Calculated properties

DFT-HSE06 predicts that tetragonal CaAl2Se4 (No. 82) has a volume of the unit cell (Z = 2) of 377.5 Å³.
r²SCANh predicts that rhombohedral Li7BiO6 (No. 146) has a volume of the unit cell (hexagonal axes) of 405.3 Å³ and a number of formula units Z of 3.
DFT-PBEsol predicts that tetragonal Mo4Ru5Al (No. 123) has a volume of the unit cell of 141.3 Å³, a number of atoms in the cell of 10 and a volume per atom of 14.13 Å³.
MACE-MPA-0+D3(BJ) (machine-learned potential) gives Sr2KTl3O4 (Cm) a volume of the unit cell of 421.7 Å³ and a number of formula units Z of 2.